r2SCAN+U run on Li5NiSi2O8 (C2, #5) finished: energy above hull = 65 meV/atom, density = 2.80 g/cm³
r2SCAN+rVV10 run on C18H22CuN4O8S2 (P-1) finished: energy above hull = 191 meV/atom, cohesive energy = 4.77 eV/atom, density = 1.88 g/cm³